Calculated properties

Calculations on a random mixed crystal of Ba$_{0.492}$Ca$_{0.508}$O (space group Fm$\bar{3}$m, no. 225) with r2SCAN yield a mean nearest-neighbor Ba–O bond distance of 2.70 Å and a mean nearest-neighbor Ca–O bond distance of 2.51 Å.